DFT results

Formula & Space group & Method & Result \\
\hline
monoclinic AuCuGa$_2$Te$_3$Se & Cm & DFT (PBEsol) & unit cell volume (16 atoms) 427.9 Å³ \\
orthorhombic ordered Ba$_{0.5}$Ca$_{0.5}$Sn & Pmmn & DFT (PBE) & unit cell volume 283.0 Å³; number of atoms in the cell 8 \\
monoclinic Na$_2$Ti$_3$O$_7$ & P2$_1$/m & r2SCAN meta-GGA & unit-cell volume 289.4 Å³; number of formula units Z 2 \\
monoclinic ScInAl$_2$N$_4$ & Pm & DFT (PBEsol) & unit cell volume 99.32 Å³; number of formula units Z 1 \\